Simulation summary

crystal; space group; system; functional; remark; result
K2InTiCl6; P-1; -; r2SCAN+U+rVV10; -; "hole eff. mass (7° from [1−1−1]) 2.7 m_0; hole eff. mass (6° from [1−11]) 3.1 m_0"
CdCl2 (0001) (R-3m) covered by CdBr2 (0001) (P63mc) [4H polytype]; -; -; r2SCAN+rVV10; -; "work of separation 0.215 J m-2; minimum atom–atom distance between film and substrate 3.79 angstrom; interface dipole Δ 0.0693 eV"
Cd4Te3O11(TeO3); P-1; -; r2SCAN meta-GGA; -; E_form -1.22 eV per atom
a-Si0.533N0.467:H (25 at.% H, 2.564 g/cc); -; -; r2SCAN+rVV10; a learned potential made the glass; "minimum thermal conductivity at 300 K (Cahill-Pohl model) 1.5 W m-1 K-1; high-temperature minimum thermal conductivity (Cahill model) 2.2 W m-1 K-1; P-wave velocity VP 8.76 km s⁻¹; transverse sound velocity 4.98 km s⁻¹"
ZnRu4O10; P42/mnm; neutral oxygen-site vacancy, O-rich growth conditions; r2SCAN meta-GGA; -; formation energy 2.99 eV
Sc2BiTe(11-20); R-3m; 4.2 Å slab; HSE06 hybrid DFT; doubtful: it includes the strain energy of another functional's geometry; γ_surf 0.69 J m-2
ScMo5; C2/m; -; r2SCAN meta-GGA; -; "volume-normalized absorption cross section of a small nanosphere in water (400–700 nm) 9.7 μm²/μm³; volume-normalized absorption cross section of a small nanosphere in water (700–1350 nm) 3.5 μm²/μm³"
Ca2LaInS4; P2/m; biaxially strained by +1.2% in the (001) plane; SCAN+rVV10; -; "strain energy 1.700 meV per atom; direction-averaged in-plane stress σip (positive for tension) 0.882 GPa"